{"formula": "Hf2NiSi2", "sg": "P4/mbm, No. 127", "xc": "DFT-LDA", "remark": "doubtful: it includes the strain energy of another functional's geometry", "E_form [eV per atom]": -0.82}
{"formula": "Sn2PtS3Se3", "sg": "P3m1, No. 156", "case": "-1% uniaxial strain parallel to [1-100]", "xc": "HSE06+D3", "theoretical smallest direct gap [eV]": 1.948, "E(ε) − E(0) [meV per atom]": 0.960, "uniaxial stress σ (positive in tension) [GPa]": -1.298}
{"formula": "monoclinic AlNbO4", "sg": "C2/m", "case": "O 1s core level, reference: IrO2, in space group 136", "xc": "r2SCAN meta-GGA", "BE relative to the VBM [eV]": 528.05, "XPS chemical shift [eV]": -1.95, "initial-state shift [eV]": -3.74, "relaxation contribution to the binding energy shift [eV]": 1.79}
{"formula": "V2O5", "sg": "C2/m, No. 12", "case": "vanadium vacancy (Vac_V), chemical potentials set by the host's decomposition products", "xc": "r2SCAN+rVV10 with HSE06 band edges", "remark": "further charges may be stable", "formation energy at the VBM for charge state +1 [eV]": 4.37, "formation energy at the VBM for charge state 0 [eV]": 5.51, "formation energy at the VBM for charge state -1 [eV]": 6.62, "formation energy at the VBM for charge state -2 [eV]": 9.14, "formation energy at the VBM for charge state -3 [eV]": 12.33, "formation energy at the VBM for charge state -4 [eV]": 15.83}
{"formula": "In4S4TeSe", "sg": "Imm2, No. 44", "case": "+3% [010]/[001] shear strain", "xc": "r2SCAN meta-GGA", "static k value": 7.8}
{"formula": "Li2PdI6", "sg": "P-31m, No. 162", "xc": "HSE06 hybrid DFT", "theoretical smallest valence-to-conduction band separation at the same k-point [eV]": 1.34, "theoretical band gap in the presence of spin-orbit coupling [eV]": 0.80, "theoretical SOC-corrected minimum direct gap [eV]": 0.80}
{"formula": "C11H12Cl4CuN2", "sg": "C2/c, No. 15", "xc": "r2SCAN+rVV10", "electron mass 4° off the a-axis [m_0]": 33}
{"formula": "CaAs2O6", "sg": "P63/mcm", "xc": "r2SCAN meta-GGA", "calcium phonon band centre [cm-1]": 210, "arsenic phonon band centre [cm-1]": 323, "oxygen phonon band centre [cm-1]": 513}
{"formula": "Ca2N2F", "sg": "C2/c, No. 15", "case": "n-type conduction", "xc": "HSE06 + SOC", "S (600 K, doping 1e+18 cm⁻³) [μV K⁻¹]": 1, "S (600 K, doping 1e+19 cm⁻³) [μV K⁻¹]": 1, "S (600 K, doping 1e+20 cm⁻³) [μV K⁻¹]": 1, "S (600 K, doping 1e+21 cm⁻³) [μV K⁻¹]": 2}
{"formula": "Nb6VGa", "sg": "Pm-3", "xc": "r2SCAN meta-GGA", "lightness in the CIE L*a*b* color space": 84, "a* coordinate in CIELAB color space": -2, "colour coordinate b*": 3, "chroma in the CIE L*a*b* colour space": 4}
{"formula": "Dy2Ti2O5Se2", "sg": "I4/mmm, No. 139", "xc": "r2SCAN meta-GGA", "m_e* (∥ ab) [m_0]": 0.61}
{"formula": "nine-layer rhombohedral BaRuO3", "case": "+0.8% uniaxial strain parallel to [0001]", "xc": "DFT (PBEsol)", "lowest ω_opt(Γ) (< 0 if imaginary) [cm-1]": 53.99}
{"formula": "ScRu6Ga5", "sg": "Immm", "xc": "r2SCAN meta-GGA", "remark": "metallic, and in good metals electrons carry most of the heat", "K/G": 2.10, "longitudinal sound velocity [km/s]": 5.83, "shear-wave speed c_s [km/s]": 3.14, "v_m [km/s]": 3.51, "T_D [K]": 434, "minimum lattice thermal conductivity [W m⁻¹ K⁻¹]": 1.2}
{"formula": "K4SmHo3Se8", "sg": "R-3m", "xc": "r2SCAN+rVV10 shifted to the HSE06 gap", "remark": "4f levels left out", "theoretical onset–gap separation (E_onset − E_gap) [eV]": 0.75, "photon energy at which the direct absorption coefficient reaches 10 μm⁻¹ [eV]": 3.56, "linear absorption coefficient (direct transitions, 589 nm) [per μm]": 0.00, "theoretical maximum power conversion efficiency of a 0.5 μm thick solar cell from direct absorption [%]": 1.8}
{"formula": "FrCu3SeS", "sg": "P3m1, No. 156", "xc": "r2SCAN+rVV10 shifted to the HSE06 gap", "static index of refraction (electronic only)": 2.23, "electronic dielectric constant": 4.96, "real part of the complex refractive index at 589 nm": 2.44, "birefringence in the long-wavelength limit": 0.225, "birefringence Δn at 589 nm": 0.413, "photon energy at which the direct absorption coefficient reaches 1 μm⁻¹ [eV]": 2.65}
{"formula": "LaFeGeN", "sg": "P4/nmm, No. 129", "xc": "HSE06 hybrid DFT", "theoretical E_gap [eV]": 0.00}
{"formula": "KCuPuBr6", "sg": "C2/c", "xc": "r2SCAN+U+rVV10", "Cu-projected spin moment magnitude from a calculation with spin-orbit coupling [Bohr magnetons]": 0.09, "Pu-projected spin moment magnitude from a calculation with spin-orbit coupling [Bohr magnetons]": 3.94, "total spin magnetic moment with spin-orbit coupling [μB per formula unit]": 3.86}
{"formula": "Hf2N", "sg": "I41/amd, No. 141", "xc": "WC", "remark": "doubtful: it includes the strain energy of another functional's geometry", "E_form [eV per atom]": -1.31}
{"formula": "BaZrO3", "sg": "I4/mcm, No. 140", "case": "Ir dopant on a Zr site (IrZr), substituted fraction x = 1/6", "xc": "DFT (PBEsol)", "remark": "doubtful: the moment doesn't fit the electron count, so bands are partly filled on this k-mesh", "total spin moment m_s of the cell [Bohr magnetons]": 0.875, "largest on-site spin moment [Bohr magnetons]": 0.429}
{"formula": "GaMoO3", "sg": "R-3, No. 148", "xc": "the RPA on the spins' coupling (on r2SCAN+U's orbitals)", "E_AFM − E_FM (RPA) [meV per magnetic atom]": -503}
{"formula": "Mg2SSe", "sg": "R-3m, No. 166", "case": "biaxially strained by -2% in the (0001) plane", "xc": "PBEsol on HSE06 bands + SOC", "300 K electron mobility averaged over x, y and z [cm2/V·s]": 151.2, "electron mobility (strain-plane average, 300 K) [cm2/V·s]": 146.1, "electron mobility μ_e normal to the strain plane at 300 K [cm2/V·s]": 161.6, "300 K hole mobility μ_p, avg. over crystal directions [cm2/V·s]": 42.10, "μ_p (∥ strained plane, avg., 300 K) [cm2/V·s]": 59.99, "component of the hole mobility tensor normal to the strained plane at 300 K [cm2/V·s]": 6.312}
{"formula": "MoN", "sg": "P63/mmc, No. 194", "case": "dilute F dopant on a N site (FN)", "xc": "r2SCAN meta-GGA", "remark": "with a chemical potential of -1.09 eV for the replaced atom", "E_sol relative to the pure solute element [eV]": -0.62}
{"formula": "CuAu2Zn", "sg": "P4/mmm", "xc": "r2SCAN meta-GGA", "R(450 nm) [%]": 52, "R(550 nm) [%]": 63, "R(633 nm) [%]": 83, "R(650 nm) [%]": 85}
{"formula": "MgBeS2", "sg": "I-42d, No. 122", "xc": "HSE06 hybrid DFT", "electronic dielectric constant": 4.34, "refractive index n": 2.08, "birefringence": 0.003, "R (below E_g)": 0.123, "electronic polarizability [Å³ per formula unit]": 9.12}
{"formula": "RhTi3Te6", "sg": "R-3, No. 148", "xc": "r2SCAN meta-GGA", "worst-axis ρ_0λ [×10⁻¹⁶ Ω m²]": 32.6}
{"formula": "Bi2Se", "sg": "P-3m1, No. 164", "xc": "r2SCAN+rVV10", "theoretical band gap in the presence of spin-orbit coupling [eV]": 0.00}
{"formula": "HfFe4Ge2", "sg": "P42/mnm, No. 136", "xc": "r2SCAN meta-GGA", "lowest formation energy of an A_B + B_A antisite defect pair [eV]": 0.98}
{"formula": "Hf2TaC3", "sg": "P-3m1, No. 164", "xc": "DFT-LDA", "density of states N(E) averaged over approximately E_F ± 0.2 eV [states/eV per atom]": 0.234}
{"formula": "Na5Ti2Si2O9(PO4)", "sg": "P-1", "xc": "r2SCAN shifted to the HSE06 gap", "static index of refraction (electronic only)": 1.74, "electronic dielectric constant": 3.04, "real part of the complex refractive index at 589 nm": 1.78, "birefringence in the long-wavelength limit": 0.060, "birefringence Δn at 589 nm": 0.071, "Abbe number": 31, "measured": "Na5Ti2Si2O9(PO4) (lomonosovite, P1): refractive index = 1.75 (at 589 nm, middle principal value)"}
{"formula": "VSe", "sg": "P63/mmc, No. 194", "case": "at 600 kelvin", "xc": "r2SCAN meta-GGA", "frequency at which the normalised accumulated lattice thermal conductivity for 100 nm crystallites reaches 50% [cm-1]": 115, "frequency at which the normalised accumulated lattice thermal conductivity for 100 nm crystallites reaches 90% [cm-1]": 176}
{"formula": "CaIn2ZrO6", "sg": "R3", "xc": "r2SCAN meta-GGA", "energy above the convex hull [meV per atom]": 62, "atomization energy per atom [eV per atom]": 5.62, "calculated density [g/cm^3]": 5.76}
{"formula": "Na2NbOF5", "sg": "Cm", "xc": "r2SCAN meta-GGA", "energy above the convex hull [meV per atom]": 15, "atomization energy per atom [eV per atom]": 4.95, "calculated density [g/cm^3]": 3.43}